Formula	Space group	Theory	Result
NbMn2B2C	Cmmm	DFT-PBE	volume of the conventional unit cell 112.7 Å³; number of formula units Z 2
ScInSe2	P63/mmc	DFT-HSE06	unit cell volume 203.9 Å³; number of atoms in the cell 8